Calculated properties

Formula  Space group  Case  Theory  Remark  Result
Tl2Ce2PaS6  C2/m, #12  -  r2SCAN+rVV10  -  number of electrons in occupied 6d states per Pa atom 2.4; number of electrons in occupied 5f states per Pa atom 1.8; barycentre of the filled part of the Pa 5f band referenced to the valence band edge Ev -1.37 eV; number of electrons in occupied 3p states per S atom 4.5; barycentre of the filled part of the S 3p band referenced to the valence band edge Ev -3.47 eV
GdRu2Al10(001) surface  Cmcm, #63  top layer Al, then Al and Ru2Al2  r²SCAN  -  work function 4.41 eV
Co2Pt5Ni3  C2/m, #12  -0.8% biaxial strain parallel to (001)  r²SCAN  -  electronic density of states near the Fermi level (within about 0.2 eV) 0.855 states/eV per atom; spin polarization near the Fermi level -62.03 %; maximum spin magnetic moment on a single atom 2.156 Bohr magnetons
SrGeAs2  I-42d, #122  -  r2SCAN+rVV10  -  me* (DOS) 0.95 m_0; conduction-band effective DOS at room temperature 2.3e+19 cm^-3; energy distance from the lowest conduction band to the next 0.47 eV; valence-band hole effective mass 0.26 m_0; density of states effective mass of holes 0.30 m_0; VB effective density of states at room temperature 4.2e+18 cm^-3
Ca4EuO(BO3)3  Cm  -  r²SCAN  -  elastic shear modulus 42.6 GPa; Young's modulus of elasticity 112 GPa; Poisson coefficient 0.32; ρ 3.71 g/cm^3; bulk modulus (K) 105 GPa; A^U 0.24
Rb2H4TeO6  C2/c  -  r2SCAN+rVV10 shifted to the HSE06 gap  -  index of refraction for b-polarized light (589 nm) 1.60; n (λ = 589 nm, E at 20° to a) 1.60; refractive index n for 589 nm light polarised at 14° to the c axis 1.62
CdInGaSe2Te2  C2  -  HSE  -  theoretical energy band gap 1.77 eV
BiCoSe  P2_13, #198  vacant Se site, at the chemical potential limit most favorable to the defect  r2SCAN with HSE06 band edges  -  formation energy at the VBM for charge state 0 2.28 eV
chalcopyrite GaAlN2  -  N-on-Al antisite  r2SCAN with HSE06 band edges  -  ZPL energy for hole capture by the 0 charge state 2.41 eV; reorganisation energy λ for hole capture by a centre of charge 0 1.36 eV; ⟨ħω⟩ (h⁺ capture, initial q = 0) 35 meV; Huang–Rhys factor (lower bound) for hole capture in the 0 charge state 39.0; classical barrier for nonradiative hole capture in charge state 0 0.20 eV; free-to-bound emission peak (radiative hole capture, initial q = 0) 1.05 eV
CsPO3  P2_1/c, #14  -  r²SCAN  -  distance to the convex hull 0.0 meV atom⁻¹; energy of cohesion 4.97 eV/atom; ρ 3.77 g/cm^3
La4Co  I4_1/amd, #141  -  r²SCAN  -  lanthanum electric field gradient (Vzz) 10.4 ×10²¹ V/m²; EFG asymmetry parameter η at the La site 0.29; La quadrupolar coupling constant CQ (absolute value) 51.9 MHz; highest NQR transition frequency for La 11.0 MHz; cobalt electric field gradient (Vzz) -11.6 ×10²¹ V/m²; EFG asymmetry parameter η at the Co site 0.00
HfAgZn2  Cmcm, #63  -  r²SCAN  -  Drude plasma frequency 4.02 eV; RMS Fermi velocity 4.41 ×10⁵ m/s; product of electrical resistivity ρ and carrier mean free path λ 14.8 ×10⁻¹⁶ Ω m²; minimum plasma energy ħω_p 3.55 eV; largest principal plasma frequency 4.47 eV; electrical resistivity times electron mean free path (ρ·λ) for transport along the best axis 12.5 ×10⁻¹⁶ Ω m²
RbHoO2  R-3m, #166  -  r²SCAN  4f levels left out  distance to the convex hull 0.0 meV atom⁻¹; ρ 6.98 g/cm^3
K3WO(SH)S3  Pmn2_1, #31  -  r2SCAN+rVV10  -  theoretical minimum direct band gap 2.57 eV; theoretical Eg (with SOC) 2.54 eV
Hf2PbC MAX phase  -  -  r²SCAN  -  Hf–C nearest-neighbor distance 2.28 Å; Hf–Pb nearest-neighbor distance 3.14 Å
TiCo4Cu  F-43m  -  GGA-PBEsol  -  bulk modulus K 201 GPa
Ba2CuP2  Cmc2_1, #36  -  PET-MAD-S 1.6 (machine-learned potential)  -  G_Hill 23.31 GPa; Hill Young's modulus EH 59.40 GPa; Hill-averaged Poisson ratio 0.274; polycrystalline longitudinal elastic wave velocity vl 4.051 km/s; speed of sound (shear waves, polycrystal) 2.260 km/s; Debye temperature from elastic constants 243.5 K
Ca2Co2BSi  Immm, #71  -  HSE  -  electronic density of states near the Fermi level (within about 0.2 eV) 0.346 states/eV per atom
Ti7Al  P-6m2, #187  spin-orbit: if heavy  isotropic Eliashberg theory in r2SCAN  -  superconducting critical temperature Tc from the isotropic Eliashberg equations 2.6 K
α-Na3AlH6  -  valence-band holes  HSE06 + SOC  -  max. power factor/τ (T = 300 K) 6.9 ×10¹⁰ W/(m K² s); max. power factor/τ (T = 600 K) 17 ×10¹⁰ W/(m K² s); max. power factor/τ (T = 900 K) 24 ×10¹⁰ W/(m K² s)
AgHg2GaSe4  I-42m, #121  -  PBE0  -  V/N 27.2 Å³/atom
lanthanum yttrium aluminum oxynitride glass (Y/(La+Y+Al) = 0.24, Al/(La+Y+Al) = 0.22, N/(N+O) = 0.39)  -  -  r2SCAN+rVV10  a learned potential made the glass  mean Born effective charge (BEC) on aluminum atoms 2.48 e; mean Born effective charge (BEC) on lanthanum atoms 3.94 e; mean Born effective charge (BEC) on nitrogen atoms -3.11 e; mean Born effective charge (BEC) on oxygen atoms -2.60 e; mean Born effective charge (BEC) on yttrium atoms 3.54 e
Hf2NiGeSi  C2/m  (010) surface, 7.7 Å film  GGA-PBEsol  -  electronic density of states near the Fermi level (within about 0.2 eV) 0.771 states/eV per atom
Ba2Cu2ThS5  C2/m, #12  -  HSE06 + SOC  -  ratio of electrical conductivity to relaxation time at 900 K without doping 0.00016 ×10¹⁸ per Ω m s